First-principles data

1. orthorhombic ordered Sc0.25In0.5Al0.25N (Pmm2, no. 25): PBE unit cell volume (8 atoms) 92.67 Å³
2. rhombohedral manganese titanate (R3c, no. 161): PBEsol unit cell volume (hexagonal axes, 30 atoms) 311.8 Å³
3. Al2Se5 (I4/m): r2SCAN unit cell volume 353.4 Å³, number of formula units Z 2
4. orthorhombic calcium orthostannate (Pbam, no. 55): PBEsol+D3(BJ) unit cell volume 178.8 Å³, number of formula units Z 2